Compound & Space group & System & Theory & Remark & Result \\
\hline
thallium uranium vanadium sulfide Tl3U3VS8 & R-3m & - & r2SCAN+rVV10 & - & atomic volume 26.7 Å³/atom \\
Ca2Bi2O2Se3 & C2/m & - & HSE06 + SOC & - & relaxation-time-normalized electrical conductivity of the undoped crystal along its most conductive axis at 600 K 0.00077 ×10¹⁸ per Ω m s; relaxation-time-normalized electrical conductivity of the undoped crystal along its most conductive axis at 900 K 0.037 ×10¹⁸ per Ω m s; second-largest eigenvalue of the σ/τ tensor at zero doping and 600 K 0.00065 ×10¹⁸ per Ω m s; second-largest eigenvalue of the σ/τ tensor at zero doping and 900 K 0.031 ×10¹⁸ per Ω m s; undoped conductivity-to-relaxation-time ratio in the third most conductive principal direction at 600 K 9.7e-05 ×10¹⁸ per Ω m s; undoped conductivity-to-relaxation-time ratio in the third most conductive principal direction at 900 K 0.0049 ×10¹⁸ per Ω m s \\
SbSiTe3 & R-3 & holes & HSE06 + SOC & - & Seebeck coefficient α for a doping density of 1e+18/cm³ at 600 K 560 uV/K; Seebeck coefficient α for a doping density of 1e+19/cm³ at 600 K 367 uV/K; Seebeck coefficient α for a doping density of 1e+20/cm³ at 600 K 184 uV/K; Seebeck coefficient α for a doping density of 1e+21/cm³ at 600 K 57 uV/K \\
bismuth tellurochloride & P63mc & - & r2SCAN + SOC & The undoped crystal's own electrons and holes change the coefficient by 10 μV/K or more up to 10¹⁸ per cm³ at 600 K and up to 10¹⁹ at 900 K, and the second set's often at heavier doping and lower temperature too. Those values, of which some even have their sign reversed, hang on the gap, and on giving electrons and holes the same relaxation time. r2SCAN usually makes a gap too narrow. HSE06 gives these bands a gap of 0.78 eV & Seebeck coefficient at zero doping and 300 K with 1/τ(E) ∝ DOS(E) -766 uV/K; Seebeck coefficient at zero doping and 600 K with 1/τ(E) ∝ DOS(E) -432 uV/K; Seebeck coefficient at zero doping and 900 K with 1/τ(E) ∝ DOS(E) -311 uV/K \\